Formula, Space group, Method, Result
La5Zn4In, P4/mmm, DFT-r2SCAN, worst-axis resistivity scaling figure of merit ρ0 × λ 21.7 ×10⁻¹⁶ Ω m²; spin polarisation of the current -5 %
RbPTeSe3, C2/m, r²SCAN+rVV10, worst-axis resistivity scaling figure of merit ρ0 × λ 326 ×10⁻¹⁶ Ω m²
Sc2Rh5InB2, P4/mbm, DFT-r2SCAN, worst-axis resistivity scaling figure of merit ρ0 × λ 44.6 ×10⁻¹⁶ Ω m²
LaSc4Zn5, P4/mmm, DFT-r2SCAN, worst-axis resistivity scaling figure of merit ρ0 × λ 43.0 ×10⁻¹⁶ Ω m²
UPt2Si2, C2/m, DFT-r2SCAN, worst-axis resistivity scaling figure of merit ρ0 × λ 37.5 ×10⁻¹⁶ Ω m²
LuNbOs2, P4/mmm, DFT-r2SCAN, worst-axis resistivity scaling figure of merit ρ0 × λ 28.0 ×10⁻¹⁶ Ω m²
La2PdGe2, C2/m, DFT-r2SCAN, worst-axis resistivity scaling figure of merit ρ0 × λ 117 ×10⁻¹⁶ Ω m²
Hf2AuIn, P4/mmm, DFT-r2SCAN, worst-axis resistivity scaling figure of merit ρ0 × λ 18.2 ×10⁻¹⁶ Ω m²
La4ZnAl3, R-3m, DFT-r2SCAN, worst-axis resistivity scaling figure of merit ρ0 × λ 39.0 ×10⁻¹⁶ Ω m²
CaLaGa, Cmcm, DFT-r2SCAN, worst-axis resistivity scaling figure of merit ρ0 × λ 78.3 ×10⁻¹⁶ Ω m²; spin polarisation of the current 40 %
AgIrBr6, C2/m, r²SCAN+rVV10, worst-axis resistivity scaling figure of merit ρ0 × λ 265 ×10⁻¹⁶ Ω m²
Zr2TiIn, C2/m, DFT-r2SCAN, worst-axis resistivity scaling figure of merit ρ0 × λ 38.7 ×10⁻¹⁶ Ω m²